Compound & Symmetry & Method & Result \\
\hline
ZnSnSbAs & Cc & r2SCAN+rVV10 & unit cell volume (16 atoms) 445.8 Å³; volume per atom 27.86 Å³ \\
TiMo2ReS8 & P3m1, no. 156 & PBE+D3(BJ) & unit cell volume 208.8 Å³; number of atoms in the cell 12 \\
AgScS$_{2}$ & R3m, No. 160 & r2SCAN & unit cell volume (hexagonal axes, Z = 3) 250.3 Å³ \\
Mn3Ni2IrSi6 & C2/m & r2SCAN-L & unit cell volume (24 atoms) 269.9 Å³ \\
La2RhIn8 & P4/mmm & PET-OMat-S (machine-learned potential) & unit cell volume 283.1 Å³; number of formula units Z 1 \\
rock-salt CdO & - & LDA & unit cell volume 99.94 Å³; number of formula units Z 4 \\
HfNb$_{2}$Si$_{6}$ & C222, No. 21 & HSEsol & unit cell volume (Z = 2) 264.1 Å³ \\
ordered Cd$_{0.2}$Hg$_{0.8}$Se & I-4m2, No. 119 & PBE & unit cell volume 612.6 Å³; number of atoms in the cell 20 \\